crystal, space group, functional, result
YNi9Cu2, #127, r²SCAN, number of electrons in occupied 4d states per Y atom 2.3; normalized first moment of the occupied Y 4d projected density of states about E_F -2.89 eV; number of electrons in occupied 3d states per Ni atom 8.8; normalized first moment of the occupied Ni 3d projected density of states about E_F -2.26 eV; number of electrons in occupied 3d states per Cu atom 9.8; normalized first moment of the occupied Cu 3d projected density of states about E_F -2.72 eV
V4Co5As5, I-4, r²SCAN, number of electrons in occupied 3d states per V atom 3.9; mean energy of the filled vanadium 3d states measured from the valence band edge -1.92 eV; number of electrons in occupied 3d states per Co atom 8.0; mean energy of the filled cobalt 3d states measured from the valence band edge -1.89 eV; number of electrons in occupied 4s states per As atom 1.6; mean energy of the filled arsenic 4s states measured from the valence band edge -11.60 eV
C8H10BrNO, #2, r2SCAN+rVV10, number of electrons in occupied 2p states per N atom 3.9; mean energy of the filled nitrogen 2p states measured from the valence band edge -7.84 eV; number of electrons in occupied 4p states per Br atom 5.7; mean energy of the filled bromine 4p states measured from the valence band edge -0.32 eV
SrCaAg10, Pmmm, r²SCAN, number of electrons in occupied 4d states per Ag atom 9.9; normalized first moment of the occupied Ag 4d projected density of states about E_F -4.91 eV
MoNiRh2, Pmmn, r²SCAN, number of electrons in occupied 4d states per Mo atom 5.1; normalized first moment of the occupied Mo 4d projected density of states about E_F -3.25 eV; number of electrons in occupied 3d states per Ni atom 8.8; normalized first moment of the occupied Ni 3d projected density of states about E_F -1.99 eV; number of electrons in occupied 4d states per Rh atom 8.2; normalized first moment of the occupied Rh 4d projected density of states about E_F -3.27 eV
CaNi2Al10, #63, r²SCAN, number of electrons in occupied 3d states per Ni atom 8.9; normalized first moment of the occupied Ni 3d projected density of states about E_F -2.85 eV; number of electrons in occupied 3p states per Al atom 2.3; normalized first moment of the occupied Al 3p projected density of states about E_F -4.43 eV
K3CeY2S6, C2/m, r2SCAN+rVV10, number of electrons in occupied 3p states per K atom 6.0; mean energy of the filled potassium 3p states measured from the valence band edge -14.57 eV; number of electrons in occupied 5d states per Ce atom 1.7; number of electrons in occupied 4f states per Ce atom 1.2; mean energy of the filled cerium 4f states measured from the valence band edge -0.30 eV; number of electrons in occupied 4d states per Y atom 1.7
PbCuNiF6, C2/c, r2SCAN+U, number of electrons in occupied 6s states per Pb atom 1.9; mean energy of the filled lead 6s states measured from the valence band edge -4.65 eV; number of electrons in occupied 6p states per Pb atom 0.6; mean energy of the filled lead 6p states measured from the valence band edge -3.85 eV; number of electrons in occupied 3d states per Cu atom 9.1; mean energy of the filled copper 3d states measured from the valence band edge -3.24 eV
ordered Ba0.5Sr0.5PtGa, #164, r²SCAN, number of electrons in occupied 4p states per Ga atom 2.4; normalized first moment of the occupied Ga 4p projected density of states about E_F -2.66 eV
C8H24Cl2N2O, #15, r2SCAN+rVV10, number of electrons in occupied 2p states per C atom 3.1; mean energy of the filled carbon 2p states measured from the valence band edge -3.98 eV; number of electrons in occupied 1s states per H atom 0.6; mean energy of the filled hydrogen 1s states measured from the valence band edge -4.84 eV; number of electrons in occupied 2p states per O atom 5.0; mean energy of the filled oxygen 2p states measured from the valence band edge -3.48 eV
Ba6Ag5In, Immm, r²SCAN, number of electrons in occupied 5p states per Ba atom 6.0; normalized first moment of the occupied Ba 5p projected density of states about E_F -14.31 eV; number of electrons in occupied 4d states per Ag atom 9.9; normalized first moment of the occupied Ag 4d projected density of states about E_F -4.79 eV; number of electrons in occupied 5s states per In atom 1.7; normalized first moment of the occupied In 5s projected density of states about E_F -4.99 eV
CrMn2C, #11, r²SCAN, number of electrons in occupied 3d states per Cr atom 5.1; normalized first moment of the occupied Cr 3d projected density of states about E_F -2.40 eV; number of electrons in occupied 3d states per Mn atom 5.6; normalized first moment of the occupied Mn 3d projected density of states about E_F -2.93 eV; number of electrons in occupied 2p states per C atom 3.5; normalized first moment of the occupied C 2p projected density of states about E_F -5.01 eV
Sc2RhIrGa4, #38, r²SCAN, number of electrons in occupied 3d states per Sc atom 1.7; normalized first moment of the occupied Sc 3d projected density of states about E_F -2.14 eV; number of electrons in occupied 4d states per Rh atom 8.4; normalized first moment of the occupied Rh 4d projected density of states about E_F -2.65 eV; number of electrons in occupied 5d states per Ir atom 8.1; normalized first moment of the occupied Ir 5d projected density of states about E_F -2.85 eV
Mo3Cr5, Cmmm, r²SCAN, number of electrons in occupied 4d states per Mo atom 5.2; normalized first moment of the occupied Mo 4d projected density of states about E_F -2.98 eV; number of electrons in occupied 3d states per Cr atom 5.0; normalized first moment of the occupied Cr 3d projected density of states about E_F -2.47 eV
Sc5Au4Ga, #123, r²SCAN, number of electrons in occupied 4p states per Ga atom 2.6; normalized first moment of the occupied Ga 4p projected density of states about E_F -2.56 eV
Sr2Ni3PdSb4, #115, r²SCAN, number of electrons in occupied 5p states per Sb atom 3.9; normalized first moment of the occupied Sb 5p projected density of states about E_F -3.40 eV